First-principles data

DFT (r2SCAN) run on Al2CoZr6 (P-62m) (remark: the magnetic order is undecided) finished: total magnetic moment per atom = 0.1 μB/atom
r²SCAN+rVV10 run on amorphous 40.8La2O3·33.8SiO2·25.4HfO2 (remark: a learned potential made the glass) finished: volumetric mass density = 6.101 g/cm³, Young modulus = 91.026 GPa, average coordination number of the cations = 6.211, average bond length d_avg = 2.301 Å, formation energy E_f = -3.611 eV per atom
r²SCAN+rVV10 run on PtS4Sn (R-3m), temperature: 300 finished: lattice thermal conductivity along the c axis at 300 K (BTE, r2SCAN) = 1.50 W/m·K
DFT (r2SCAN) run on CaCdSeS (P3m1), (11-20) surface finished: γ_surf = 0.4 J/m^2
DFT (r2SCAN) run on ordered Cd0.2Mg0.8O (I-4m2), shear strain of +6.75% between the [001] and [100] directions finished: lowest zone-centre optic mode frequency (negative when imaginary) = 80.08 cm⁻¹, mean high-frequency relative permittivity = 3.265, isotropically averaged refractive index n(λ → ∞) = 1.807
DFT (r2SCAN) run on RbBrF2 (R-3m) finished: ΔHf = -1.9 eV per atom
DFT (r2SCAN) run on Au2Ca8Rh (C2/m) finished: NN Ca–Rh separation = 2.75 Å, NN Ca–Au separation = 2.98 Å
r²SCAN with the coupling to phonons run on NbSi2P4 (R3m), spin-orbit: if heavy finished: electronic heat capacity coefficient calculated with r2SCAN, after any correction for spin-orbit interaction = 13.18 mJ/(mol K²)